1. Sb4Se5S (P21/m): r2SCAN+rVV10 cell volume V (20 atoms) 549.8 Å³, volume per atom 27.49 Å³
2. AuNa<sub>2</sub>P (Cmcm, orthorhombic): DFT (PBE) cell volume 353.7 Å³, number of formula units Z 4
3. GaNi<sub>2</sub>Ag (P4/mmm, tetragonal): hybrid DFT (HSE06) unit cell volume (Z = 1) 51.66 Å³, volume per atom 12.92 Å³
4. Ta3W2C5 (Immm): MACE-MPA-0 (machine-learned potential) unit cell volume (Z = 2) 218.2 Å³, volume per atom 10.91 Å³